Calculations on cubic Rh4Zr4SbAs3 (P-43m) with r2SCAN yield a volume of the unit cell of 230.9 Å³, a number of formula units Z of 1 and a volume per atom of 19.24 Å³.

Calculations on hexagonal manganese(II) oxide (P-62m) with r2SCAN+rVV10 yield a volume of the conventional unit cell (Z = 3) of 69.14 Å³.

Calculations on monoclinic Mo2WN3 (C2/m) with PET-MAD-S 1.6 (machine-learned potential) yield a unit cell volume of 239.5 Å³ and a number of formula units Z of 4.

With GFN1-xTB (tight binding), we obtain for rhombohedral SnGe5Si2 (R3m) a unit cell volume (hexagonal axes, 24 atoms) of 591.2 Å³.

Calculations on cubic ZnHgLi2 (F-43m) with r2SCAN+rVV10 yield a unit cell volume of 251.5 Å³, a number of atoms in the cell of 16 and a volume per atom of 15.72 Å³.

Calculations on Sc2PaMoO8 (Cmmm) with r2SCAN yield a cell volume V of 302.6 Å³ and a number of formula units Z of 2.

With LDA, we obtain for cubic InAg4Y (F-43m) a volume of the conventional unit cell (24 atoms) of 447.6 Å³.

Calculations on trigonal In6PAs5 (P3m1) with r2SCAN+D3(BJ)-ATM yield a unit cell volume (Z = 1) of 332.4 Å³.

Calculations on UGa3 (P4/mmm) with PBEsol (remark: not the ground state) yield a volume of the unit cell (Z = 1) of 73.60 Å³.

With r2SCAN, we obtain for tetragonal Ru2TaTi (P4/mmm) a unit-cell volume of 60.12 Å³ and a number of atoms in the cell of 4.

With r2SCAN, we obtain for tetragonal Al2AuSc (P4/mmm) a conventional cell volume of 68.84 Å³ and a number of atoms in the cell of 4.

Calculations on PdPt3 (Pm-3m) with PBEsol yield a unit cell volume (Z = 1) of 59.50 Å³.

With optB88-vdW, we obtain for Ba2CaScSb2 (P-4m2) a volume of the unit cell of 214.1 Å³ and a number of atoms in the cell of 6.

With MACE-MPA-0 (machine-learned potential), we obtain for orthorhombic PtLaAs (Cmcm) a unit cell volume of 275.5 Å³ and a number of atoms in the cell of 12.

With SevenNet-l3i5 (machine-learned potential), we obtain for cubic Mn2La2O7 (Fd-3m) a unit-cell volume (Z = 8) of 1123 Å³.

With rev-vdW-DF2, we obtain for CrRh2Sn (I4/mmm) a volume of the unit cell (Z = 2) of 120.1 Å³.